DFT results

When a substitutional zirconium impurity at the lanthanum site in LaSbS2Br2 [P2_1/c] (site 4e at 0.38 0.62 0.26, in the growth that favours it most) is calculated with r²SCAN+rVV10 with HSE06 band edges, the defect formation energy at mid-gap is 1.50 eV.

When Se on S's site in BiS2 [C2/m] (site 4i at 0.46 0 0.05, in the growth that favours it most) is calculated with r²SCAN+rVV10 with HSE06 band edges (remark: further charges may be stable), the defect formation energy at mid-gap is 0.01 eV.